Simulation summary

| Formula | Symmetry | System | Functional | Result |
|---|---|---|---|---|
| Zn17Ga2 | R-3m | - | DFT-r2SCAN | mean atoms-in-molecules (AIM) charge on Zn -0.02 e; mean atoms-in-molecules (AIM) charge on Ga 0.14 e |
| NbNiCu | P-6m2 | - | DFT-r2SCAN | unscreened intraband plasma energy 5.84 eV; minimum principal-axis bare plasma energy ħω_p,min 5.42 eV; lowest plasmon energy ħω_pl 15.24 eV; solar energy absorption of an opaque layer 38 %; light transmittance τ_v of a 10 nm layer 13 %; spectral width of the indefinite-permittivity range 0.00 eV |
| zirconium cobalt silicide ZrCo2Si2 | I4/mmm | - | DFT-r2SCAN | single-axis rms displacement u_rms (Zr, 0 K) 0.036 Å; single-axis rms displacement u_rms (Co, 0 K) 0.036 Å; single-axis rms displacement u_rms (Si, 0 K) 0.043 Å |
| gadolinium gold arsenide GdAuAs2 | Pnma | - | DFT-r2SCAN | second-order elastic constant C11 101 GPa; second-order elastic constant C12 61.8 GPa; second-order elastic constant C13 45.0 GPa; second-order elastic constant C22 160 GPa; second-order elastic constant C23 62.1 GPa; second-order elastic constant C33 124 GPa |
| lead zinc tin telluride Pb2ZnSnTe4 | R3m | - | vdW-DF-C09 | N(E) within ~0.2 eV of E_F 0.105 states/eV per atom |
| Nb-V-Sn compound Nb6VSn | Pm-3 | - | DFT-r2SCAN | Sn 5p electron count per atom (filled states) 2.9; band center ε_5p − E_F of occupied Sn states -3.32 eV |
| titanium tantalum oxide TiTaO4 | I41md | 600 K | r2SCAN+U | κ_L 4.7 W m⁻¹ K⁻¹; κ_L (isotopically pure) 4.8 W m⁻¹ K⁻¹; lattice contribution to the thermal conductivity with 100 nm grains 3.6 W m⁻¹ K⁻¹; lattice thermal diffusivity (D_lat) 1.4 mm²/s; constant-volume volumetric heat capacity ρc_v 3.35 MJ/(m³ K); specific-heat-weighted anharmonic phonon linewidth in percent of frequency 4.5 |
| Ga3In3Sb2AsP3 | Cm | - | DFT-HSE06 | orientationally averaged effective hole mass (harmonic average) 0.160 m_0; ΔE_mix vs. Cm In3Ga3Sb2P4 and Cm In3Ga3Sb2As4 1.020 meV/atom |